Computed values

Calculations on W on Al's site in amorphous LaAlO3 (mean over sites) with HSE06 hybrid DFT (remark: this method missed its lab check; a learned potential made the glass) yield a vertical level above valence band (charge +1 to +2) of 1.53 eV, a vertical level below conduction band (charge +1 to +2) of 3.73 eV, a vertical level above valence band (charge +1 to 0) of 5.10 eV, a vertical level below conduction band (charge +1 to 0) of 0.17 eV, a vertical level above valence band (charge 0 to +1) of 2.15 eV and a vertical level below conduction band (charge 0 to +1) of 3.12 eV.
Calculations on a substitutional As impurity at the O site in a-O₆₀Al₄₀ (avg. over sites) with HSE06 hybrid DFT (remark: this method missed its lab check; a learned potential made the glass) yield a vertical level above valence band (charge 0 to +1) of 1.14 eV, a vertical level below conduction band (charge 0 to +1) of 4.33 eV, a vertical level above valence band (charge 0 to -1) of 4.81 eV, a vertical level below conduction band (charge 0 to -1) of 0.65 eV, a vertical level above valence band (charge -1 to 0) of 1.69 eV and a vertical level below conduction band (charge -1 to 0) of 3.78 eV.
Calculations on F on O's site in amorphous TiO2 (mean over sites) with HSE06 hybrid DFT (remark: this method missed its lab check; a learned potential made the glass; only 2 of 6 sites gave a value) yield a vertical level above valence band (charge -1 to 0) of 2.65 eV and a vertical level below conduction band (charge -1 to 0) of 1.58 eV.
With HSE06 hybrid DFT, we obtain for C on Al's site in amorphous Zr2Al2O7 (mean over sites) (remark: this method missed its lab check; a learned potential made the glass) a vertical level above valence band (charge 0 to +1) of 1.89 eV and a vertical level below conduction band (charge 0 to +1) of 3.39 eV.
Calculations on interstitial O in a-O₆₆.₆₇Te₃₃.₃₃ (avg. over sites) with HSE06 hybrid DFT (remark: this method missed its lab check; a learned potential made the glass) yield a vertical level above valence band (charge -1 to -2) of 2.54 eV and a vertical level below conduction band (charge -1 to -2) of 1.38 eV.
Calculations on the H interstitial in a-O₆₆.₆₇Zr₁₆.₆₇Si₁₆.₆₇ (avg. over sites) with HSE06 hybrid DFT (remark: this method missed its lab check; a learned potential made the glass; only 3 of 6 sites gave a value) yield a vertical level above valence band (charge 0 to +1) of 3.49 eV and a vertical level below conduction band (charge 0 to +1) of 2.09 eV.
Calculations on a substitutional Se impurity at the N site in a-Si₄₀N₄₀O₂₀ (avg. over sites) with HSE06 hybrid DFT (remark: this method missed its lab check in oxides; a learned potential made the glass; only 3 of 6 sites gave a value) yield a vertical level above valence band (charge +2 to +1) of 1.15 eV, a vertical level below conduction band (charge +2 to +1) of 3.65 eV, a vertical level above valence band (charge 0 to +1) of 0.43 eV and a vertical level below conduction band (charge 0 to +1) of 4.28 eV.
Calculations on a substitutional P impurity at the Ge site in a-O₆₆.₆₇Ge₃₃.₃₃ (avg. over sites) with HSE06 hybrid DFT (remark: this method missed its lab check; a learned potential made the glass; only 1 of 6 sites gave a value) yield a vertical level above valence band (charge -1 to 0) of 2.19 eV and a vertical level below conduction band (charge -1 to 0) of 2.96 eV.